{"formula": "rhombohedral UBi2AgS6", "sg": "#146", "xc": "r²SCAN+rVV10 shifted to the HSE06 gap", "calculated onset–gap separation (E_onset − E_gap) [eV]": 0.29, "absorption threshold for vertical transitions at α = 10 μm⁻¹ [eV]": 2.64, "α at 589 nm (direct transitions only) [per μm]": 0.00, "ideal solar cell efficiency for a 0.5 μm thick absorber with direct absorption only [%]": 12.4}
{"formula": "orthorhombic SbNO", "sg": "#24", "xc": "AFQMC", "crystal binding energy relative to isolated atoms [eV atom⁻¹]": 3.444}
{"formula": "C18H17NO2S", "sg": "P21", "xc": "r²SCAN+rVV10", "calculated band-gap energy [eV]": 2.68}
{"formula": "cubic Hg3Te2Br2", "sg": "#199", "case": "n-type conduction", "xc": "HSE06 + spin-orbit coupling", "Seebeck coefficient S at T = 300 K and doping concentration 1e+18 cm⁻³ [μV/K]": -498, "Seebeck coefficient S at T = 300 K and doping concentration 1e+19 cm⁻³ [μV/K]": -303, "Seebeck coefficient S at T = 300 K and doping concentration 1e+20 cm⁻³ [μV/K]": -128, "Seebeck coefficient S at T = 300 K and doping concentration 1e+21 cm⁻³ [μV/K]": -37}
{"formula": "tetragonal CoMnScSi2", "sg": "#119", "xc": "r²SCAN + spin-orbit coupling", "orbital moment of Co for a-axis magnetisation [μ_B]": 0.036}
{"formula": "hexagonal GaMn3Ti2", "sg": "#194", "case": "double counting: fixed, bands: pbesol, kelvin: 600", "xc": "PBEsol+DMFT at 600 K with a fixed double counting, paramagnetic", "charge gap of the paramagnetic DMFT solution [eV]": 0.0, "DMFT mass enhancement": 2.25, "DMFT-calculated electronic heat capacity coefficient per f.u. [mJ/(mol K²)]": 28.9, "largest long-lived local moment along one axis in paramagnetic DMFT [μ_B]": 1.14, "maximum instantaneous local moment along a single axis (DMFT) [μ_B]": 2.39}
{"formula": "Ca3ZnGa3", "sg": "C2/m", "xc": "r²SCAN", "interband imaginary permittivity ε″ at 0.5 eV": 56, "interband imaginary permittivity ε″ at 0.75 eV": 30, "interband imaginary permittivity ε″ at 1 eV": 20, "interband imaginary permittivity ε″ at 1.25 eV": 20, "interband imaginary permittivity ε″ at 1.5 eV": 25, "interband imaginary permittivity ε″ at 2 eV": 17}
{"formula": "wurtzite magnesium sulphide", "sg": "#186", "xc": "r²SCAN shifted to the HSE06 gap", "absorption threshold for vertical transitions at α = 1 μm⁻¹ [eV]": 4.62, "calculated onset–gap separation (E_onset − E_gap) [eV]": 0.09, "absorption threshold for vertical transitions at α = 10 μm⁻¹ [eV]": 5.61, "α at 589 nm (direct transitions only) [per μm]": 0.00, "ideal solar cell efficiency for a 0.5 μm thick absorber with direct absorption only [%]": 0.0}
{"formula": "tetragonal TiRb3F7", "sg": "#127", "case": "free holes", "xc": "HSE06 + spin-orbit coupling", "remark": "The holes are so heavy that they may hop rather than move in bands, which the calculation assumes", "Seebeck coefficient S at T = 300 K and doping concentration 1e+18 cm⁻³ [μV/K]": 828, "Seebeck coefficient S at T = 300 K and doping concentration 1e+19 cm⁻³ [μV/K]": 630, "Seebeck coefficient S at T = 300 K and doping concentration 1e+20 cm⁻³ [μV/K]": 431, "Seebeck coefficient S at T = 300 K and doping concentration 1e+21 cm⁻³ [μV/K]": 231}
{"formula": "monoclinic Ga6Sr5O14", "sg": "#14", "xc": "r²SCAN shifted to the HSE06 gap", "refractive index at 589 nm for light polarized along b": 1.78, "RI at 589 nm (almost normal to the bc plane)": 1.78, "589 nm refractive index for polarization 6° off the c-axis": 1.80}
{"formula": "tetragonal SnSrK2Te4", "sg": "#121", "xc": "r²SCAN+rVV10", "minimum tin–tellurium bond distance d_min [Å]": 2.78, "minimum strontium–tellurium bond distance d_min [Å]": 3.27, "minimum potassium–tellurium bond distance d_min [Å]": 3.48}
{"formula": "monoclinic SnZnBa2", "sg": "#11", "xc": "r²SCAN", "remark": "metallic, and in good metals electrons carry most of the heat", "B/G": 1.72, "longitudinal acoustic velocity [km s⁻¹]": 2.93, "vt [km s⁻¹]": 1.67, "mean sound velocity vm [km s⁻¹]": 1.86, "θ_Debye [K]": 164, "minimum lattice contribution to the thermal conductivity [W m⁻¹ K⁻¹]": 0.31}
{"formula": "Sn0.4Si0.6O2/GaN stack", "xc": "r²SCAN with hybrid band edges", "remark": "a learned potential made the glass", "valence band offset (barrier for holes) [eV]": 2.738}
{"formula": "InCrS2", "sg": "Cm", "xc": "r²SCAN", "atomic volume [Å³ per atom]": 21.7}
{"formula": "Ca3Zn9Si2", "sg": "Immm", "xc": "r²SCAN", "Ca 3d partial density of states at the Fermi level per eV per Ca atom": 0.59, "Zn 3d partial density of states at the Fermi level per eV per Zn atom": 0.010, "Si 3p partial density of states at the Fermi level per eV per Si atom": 0.39}
{"formula": "rhombohedral SrGeB2O6", "sg": "#148", "xc": "r²SCAN", "per-axis rms displacement of Sr atoms from equilibrium at 298 K [Å]": 0.084, "per-axis rms displacement of Ge atoms from equilibrium at 298 K [Å]": 0.062, "per-axis rms displacement of B atoms from equilibrium at 298 K [Å]": 0.070, "per-axis rms displacement of O atoms from equilibrium at 298 K [Å]": 0.082}